Calculated properties

* ordered Cs0.5Rb0.5HgF4 (I-4, no. 82): DFT (r2SCAN) average QTAIM atomic volume of Cs 34.6 Å^3, average QTAIM atomic volume of Rb 25.4 Å^3, average QTAIM atomic volume of Hg 17.2 Å^3, average QTAIM atomic volume of F 15.1 Å^3
* CuAu2Te4 (C2/m, no. 12): DFT (r2SCAN) EFG tensor eigenvalue Vzz for Cu -0.86 ×10²¹ V/m², magnitude of the Cu quadrupole coupling constant 4.59 MHz, highest ν_NQR(Cu) 2.30 MHz
* Bi2PdHfO6 (Ima2): r2SCAN+rVV10 total magnetic moment per atom 0.00 μB/atom
* Ti4C2SbS (P-6m2): DFT (r2SCAN) hyperbolic window width 0.00 eV, average interband contribution to Im(ε) in the 800–2500 nm range 36